First-principles data

Ge$_2$Bi$_2$Se$_5$ (space group Cm)
functional: PBEsol
cell volume: 475.5 Å³
number of atoms in the cell: 18